{"compound": "rubidium tellurite", "space_group": "P-3, No. 147", "method": "r2SCAN with independent particles and HSE06's gap, at long wavelengths", "independent-particle birefringence Δn in the long-wavelength limit": 0.087, "independent-particle refractive index in the long-wavelength limit": 1.70}
{"compound": "SbSCl", "space_group": "Pna21", "method": "r2SCAN+D4 with independent particles and r2SCAN+D4's gap, at long wavelengths", "independent-particle birefringence Δn in the long-wavelength limit": 0.377, "independent-particle refractive index in the long-wavelength limit": 2.73}
{"compound": "calcium titanium nitride CaTiN2", "space_group": "P4/nmm, No. 129", "method": "r2SCAN+rVV10 with independent particles and HSE06's gap, at long wavelengths", "independent-particle birefringence Δn in the long-wavelength limit": 0.076, "independent-particle refractive index in the long-wavelength limit": 2.61}
{"compound": "LuWSe2Br3", "space_group": "P-3, No. 147", "method": "r2SCAN+rVV10 with independent particles and HSE06's gap, at long wavelengths", "independent-particle birefringence Δn in the long-wavelength limit": 0.356, "independent-particle refractive index in the long-wavelength limit": 2.54}
{"compound": "tritin octafluoride", "space_group": "P2_1/c, No. 14", "method": "r2SCAN+rVV10 with independent particles and HSE06's gap, at long wavelengths", "independent-particle birefringence Δn in the long-wavelength limit": 0.043, "independent-particle refractive index in the long-wavelength limit": 1.72}
{"compound": "LiGe2N3", "space_group": "Cmc2_1, No. 36", "method": "r2SCAN+rVV10 with independent particles and HSE06's gap, at long wavelengths", "independent-particle birefringence Δn in the long-wavelength limit": 0.028, "independent-particle refractive index in the long-wavelength limit": 2.13}
{"compound": "LiSr2TcO6", "space_group": "I4/m", "method": "r2SCAN with independent particles and HSE06's gap, at long wavelengths", "independent-particle birefringence Δn in the long-wavelength limit": 0.018, "independent-particle refractive index in the long-wavelength limit": 2.48}
{"compound": "SiCN", "space_group": "Pbcn", "method": "r2SCAN+rVV10 with independent particles and HSE06's gap, at long wavelengths", "independent-particle birefringence Δn in the long-wavelength limit": 1.011, "independent-particle refractive index in the long-wavelength limit": 2.32}